* double perovskite Ca2MnReO6 (P21/c): r²SCAN+U E_hull 0.0 meV/atom, electronic density of states at the Fermi level N(E_F) 0.06 per eV per atom, bare Sommerfeld coefficient 1.5 mJ/(mol K²), crystal density 5.83 g/cm^3, formation energy with SOC -2.585 eV per atom
* Ti2Pt6B (Fm-3m): PBEsol+DMFT electronic specific heat coefficient C_el/T 55.134 mJ/(mol K²)